Calculated properties

PET-MAD-S 1.6+D3(BJ) (machine-learned potential) run on hexagonal barium iodide finished: cell volume (9 atoms) = 371.8 Å³, volume per atom = 41.31 Å³
DFT-HSE06 run on KBiSe2 [R-3m] finished: cell volume (hexagonal axes, Z = 3) = 365.8 Å³
DFT-r2SCAN run on indium vanadate [I4₁/a] finished: cell volume (24 atoms) = 262.7 Å³
r2SCAN+rVV10 run on lead(IV) sulfide [Pa-3] finished: cell volume = 326.4 Å³, number of formula units Z = 4, volume per atom = 27.20 Å³
PET-OMat-S (machine-learned potential) run on MoC [P63mc] finished: cell volume = 96.34 Å³, number of atoms in the cell = 8
DFT-r2SCAN run on UNb2O7 [Cmcm] finished: cell volume = 519.2 Å³, number of atoms in the cell = 40
DFT-r2SCAN run on indium gallium nitride In₃GaN₄ [Cm] finished: cell volume = 231.5 Å³, number of atoms in the cell = 16
DFT-PBEsol run on monoclinic aluminum niobate [C2/m] finished: cell volume (Z = 4) = 281.9 Å³